DFT-r2SCAN predicts that cubic perovskite SrTcO3 has a magnetic moment of 0.00 μB per formula unit.
DFT-r2SCAN predicts that MnCuP (P4/nmm) has a net moment of 0.00 μB/formula unit.
DFT (LDA) gives MnPtAgSn (F-43m) (remark: another spin order may be lower) a total spin moment of 3.83 μB per formula unit.
DFT-PBEsol predicts that FeRhCo4 (Amm2, #38) (remark: another spin order may be lower) has a magnetic moment of 9.51 μB per formula unit.
r²SCAN+rVV10 predicts that Y2Mg4C3Se (P-3m1, #164) has a magnetic moment of 0.00 μB per formula unit.
DFT-r2SCAN gives AgBeAlO3 (P3m1, #156) a magnetic moment of 0.00 μB/formula unit.
DFT-PBEsol predicts that MnFe5Ni2 (I4/mmm, #139) (remark: another spin order may be lower) has a total spin moment of 15.53 μB per formula unit.
r²SCAN+rVV10 predicts that CsPt2Hg2 (I4/mmm) has a magnetic moment of 0.00 μB per formula unit.
PBE0 gives ZnFe2HfO6 (R3, #146) a magnetic moment of 0.00 μB per formula unit.
DFT-r2SCAN predicts that Mn2Hf3S8 (C2/m) has a net magnetic moment of 0.00 μB per formula unit.
DFT-PBEsol predicts that BaCaMnZn2As2O2 (I4mm, #107) (remark: another spin order may be lower) has a total magnetic moment of 4.28 μB/formula unit.
DFT-r2SCAN predicts that Gd3MgH8 (Pm-3m) has a magnetic moment of 22.37 μB/formula unit.
DFT-r2SCAN predicts that SrYbNi2P2 (P63/mmc, #194) has a total magnetic moment of 0.00 μB per formula unit.
rev-vdW-DF2 gives CrS2 (I-42d, #122) a total spin moment per formula unit of 1.98 μB.
r²SCAN+U+rVV10 gives VN2F4 (P2/m, #10) a net moment per formula unit of 1.00 μB.
DFT-r2SCAN gives Ba4P (R-3m, #166) a magnetic moment per formula unit of 1.07 μB.